Simulation summary

Sn4Ge10SiC in P1, No. 1, (001) plane strained biaxially by -2.25%, remaining dimensions unchanged
functional: PBEsol
E_strain: 12.81 meV per atom
average in-plane stress (tensile positive): -3.909 GPa

Pb3SnTe4 in C2/m, No. 12, -1% (001) biaxial strain
functional: PBEsol
remark: doubtful: the gap is so narrow that the bands may be inverted
harmonic average of the effective mass of holes over crystal directions: 0.074 m_e

Ba2Cu3AmO6 in P4/mmm
functional: r²SCAN+U
Am 5f orbital occupancy per atom: 6.2
centre of gravity of the occupied Am 5f states with respect to the top of the valence band: -0.74 eV
O 2p orbital occupancy per atom: 5.1
centre of gravity of the occupied O 2p states with respect to the top of the valence band: -3.49 eV

CrMnGaC in R3m, No. 160
functional: r2SCAN
CIE 1976 lightness: 79
CIE 1976 a* coordinate: 2
CIELAB b*: 4
CIE 1976 a,b chroma: 5